First-principles data

F10 Hg3 Rb4 (space group I4/mmm) was studied in r2SCAN meta-GGA, where its r2SCAN gap without the coupling equals 1.50 eV.